Computed values

[DFT-r2SCAN] Li7Mn2Fe7O16 (P1): total magnetic moment = 5.00 μB/formula unit
[WC] barium platinum nickel oxide (Ba2PtNiO6) (Fm-3m): total magnetic moment = 3.97 μB/formula unit
[DFT-PBE] titanium tantalum vanadium oxide (TiTa2VO8) (P2/m) (remark: another spin order may be lower): total magnetic moment = 2.75 μB/formula unit
[DFT-r2SCAN] intermetallic La4Ag3In2 (C2/m): total magnetic moment = 0.91 μB/formula unit
[DFT-r2SCAN] Hg6(PF6)Te4F3 (R-3): total magnetic moment = 0.00 μB/formula unit
[v2-sregTM] ZrCuAl (Imma) (remark: doubtful: a missing or small moment may come from starting with too little spin, or none): total magnetic moment = 0.00 μB/formula unit
[DFT-r2SCAN] europium magnesium silicide (EuMg2Si2) (Fmmm) (remark: another spin order may be lower): total magnetic moment = 7.15 μB/formula unit
[DFT-r2SCAN] lithium beryllium silicate (Li2BeSiO4) (Pc): total magnetic moment = 0.00 μB/formula unit
[DFT-r2SCAN] titanium zinc germanide (TiZnGe) (Cmcm) (remark: the magnetic order is undecided): total magnetic moment = 0.31 μB/formula unit
[DFT-r2SCAN] sodium niobium oxide (NaNb3O6) (P6322): total magnetic moment = 0.00 μB/formula unit
[DFT-PBE] barium tin ruthenium oxide (Ba2SnRuO6) (P4/mmm) (remark: another spin order may be lower): total magnetic moment = 2.22 μB/formula unit
[HSE06+D3] indium tellurate (In2TeO6) (P42/mnm): total magnetic moment = 0.00 μB/formula unit
[DFT-r2SCAN] Mn6BeB2 (I4/mcm): total magnetic moment = 0.00 μB/formula unit
[DFT-HSE06] LiRaCl3 (P4/mbm): total magnetic moment = 0.00 μB/formula unit
[r2SCAN+rVV10] MgSc2Te2Br4 (C2/m): total magnetic moment = 0.00 μB/formula unit
[r2SCAN+rVV10] CaLa2Sb2 (I4/mmm): total magnetic moment = 0.00 μB/formula unit